Calculated properties

| formula | space group | theory | remark | result |
|---|---|---|---|---|
| cubic aluminum phosphide | - | DFT-PBE | - | conventional cell volume 166.9 Å³; number of formula units Z 4; volume per atom 20.86 Å³ |
| CaPt₂Y₂ | P4/mbm | DFT-r2SCAN | - | unit cell volume (10 atoms) 238.7 Å³ |
| InPtSn | Pmmn | DFT-PBEsol | - | unit cell volume (12 atoms) 262.5 Å³ |
| FeLa₂O₆Ti | P4/mmm | PET-OMat-S (machine-learned potential) | - | volume of the unit cell (Z = 1) 122.1 Å³; volume per atom 12.21 Å³ |
| inverse perovskite InNTb₃ | - | DFT-PBE | - | conventional cell volume 113.9 Å³; number of atoms in the cell 5; volume per atom 22.79 Å³ |
| Na₂S₆Sn₂Zn | Fdd2 | DFT (LDA) | - | cell volume V (88 atoms) 2096 Å³ |
| Be₃Al₂Si₆O₁₈ beryl | - | rev-vdW-DF2 | - | unit cell volume 690.2 Å³; number of formula units Z 2 |
| Hg₂S₄SeZn₃ | R3m | PET-MAD-S 1.6 (machine-learned potential) | - | volume of the conventional unit cell (hexagonal axes) 680.9 Å³; number of formula units Z 3 |
| Tl2PbMo2O8 | R-3m | DFT-r2SCAN | - | conventional cell volume (hexagonal axes) 684.5 Å³; number of formula units Z 3 |
| Cu₃FeSi₄ | R3 | DFT-PBE | - | unit cell volume (hexagonal axes, Z = 3) 299.4 Å³; volume per atom 12.48 Å³ |
| C₃H₆N₂S | P2₁/c | PET-OMAD-S+D3(BJ) (machine-learned potential) | - | volume of the conventional unit cell 826.8 Å³; number of formula units Z 8 |
| OSn₃Ti₅ | P6₃/mcm | DFT-r2SCAN | - | unit cell volume 299.3 Å³; number of formula units Z 2; volume per atom 16.63 Å³ |
| CuSn2GaO4 | C2/m | HSE12s | - | cell volume V (Z = 2) 226.6 Å³; volume per atom 14.16 Å³ |
| ordered MgTe₀.₅Se₂.₅ | C2/c | DFT-PBEsol | - | unit cell volume 793.8 Å³; number of atoms in the cell 32 |
| TiSnS3Se | Pm | rev-vdW-DF2 | - | cell volume V (Z = 2) 268.5 Å³; volume per atom 22.37 Å³ |
| NaS | Immm | DFT-HSE06 | - | volume of the conventional unit cell 189.2 Å³; number of atoms in the cell 8 |
| Fe₂P₂Sr | I4/mmm | DFT-r2SCAN | - | volume of the unit cell (Z = 2) 177.3 Å³; volume per atom 17.73 Å³ |
| Co₂HfSi₂ | I4/mmm | r2SCAN+rVV10 | - | unit cell volume 129.7 Å³; number of formula units Z 2 |
| CoCu₂Se₄Si | I-42m | HISS | not the ground state | volume of the conventional unit cell (Z = 2) 339.0 Å³ |
| AsSbZn₄ | P4mm | optB88-vdW | - | unit cell volume 113.4 Å³; number of formula units Z 1 |
| InN₂Ti₇ | Fm-3m | DFT-PBEsol | - | unit-cell volume 567.4 Å³; number of atoms in the cell 40 |
| HfMg₃Rh₈ | P3m1 | AM05 | - | cell volume V 185.7 Å³; number of atoms in the cell 12 |
| AgNbSe₂ | P6₃mc | r2SCAN+D4 | - | volume of the unit cell 164.0 Å³; number of atoms in the cell 8 |
| C₃MoSi₂ | P6₃mc | DFT-PBEsol | - | conventional cell volume 133.0 Å³; number of formula units Z 2 |
| Nb₂TaW₃ | P4/mmm | DFT-r2SCAN | - | unit cell volume (6 atoms) 100.8 Å³ |
| CdTlCl | P4/nmm | DFT (LDA) | - | unit cell volume (6 atoms) 159.5 Å³ |
| Ca₂Cl₃Cs₂FH₂ | Cmme | DFT-PBEsol | - | unit cell volume (40 atoms) 994.1 Å³; volume per atom 24.85 Å³ |
| Cu2NiPbS4 | I-4 | SevenNet-0 (machine-learned potential) | - | unit cell volume (16 atoms) 321.6 Å³ |
| Ba₂H₃In₃Sn₃Sr | R3 | DFT-HSE06 | - | unit-cell volume (hexagonal axes, Z = 3) 939.8 Å³ |
| B₄Os₂Pa₂Ru₃ | Fmmm | DFT-r2SCAN | - | unit-cell volume 602.8 Å³; number of atoms in the cell 44 |
| BaFPRu | P4/nmm | PET-MAD-S 1.6 (machine-learned potential) | - | unit cell volume 156.5 Å³; number of formula units Z 2; volume per atom 19.56 Å³ |
| Cm3AsS2 | Immm | DFT-r2SCAN | - | conventional cell volume (12 atoms) 283.9 Å³; volume per atom 23.66 Å³ |